First-principles data

formula & symmetry & theory & remark & result \\
\hline
KAlF4 & Cmcm & r2SCAN+rVV10 & - & volume of the conventional unit cell 322.3 Å³; number of atoms in the cell 24 \\
SrSnSe2 & Pmc21 & vdW-DF & - & unit cell volume (8 atoms) 256.3 Å³ \\
ScTiNb2Si2 & Ima2 & SevenNet-0 (machine-learned potential) & doubtful: it relaxed to a cell whose proportions differ from the given one's by over 8% & volume of the conventional unit cell (48 atoms) 842.3 Å³ \\
Sc2AuZnSi2 & P-6m2 & HSE06 & doubtful: it relaxed to a cell whose proportions differ from the given one's by over 8% & conventional cell volume (6 atoms) 106.1 Å³ \\
GdCu2ScO2Se2 & P4mm & r²SCAN & - & unit cell volume 126.1 Å³; number of atoms in the cell 8 \\
B3P2Bi & P3m1 & r2SCAN+SOC & - & volume of the unit cell (12 atoms) 172.9 Å³ \\
ScPdCu3Ni & R3m & r²SCAN & - & cell volume (hexagonal axes, 18 atoms) 238.2 Å³ \\
kesterite Cu2ZnSnSe4 & I-4 & HISS & - & conventional cell volume 370.3 Å³; number of formula units Z 2 \\
FeOF & Pmn2_1 & r2SCAN+U & - & conventional cell volume (6 atoms) 66.30 Å³ \\
In3SbBi2 & Pmm2 & PBE+D3 & - & volume of the conventional unit cell 366.0 Å³; number of atoms in the cell 12 \\
Mo3WCr9 & R3m & PET-OMat-S (machine-learned potential) & - & unit cell volume (hexagonal axes, Z = 3) 508.7 Å³ \\
C10H22Cl4Se2Sn & C2/c & MACE-MPA-0+D3(BJ) (machine-learned potential) & - & unit cell volume (156 atoms) 1976 Å³; volume per atom 12.67 Å³ \\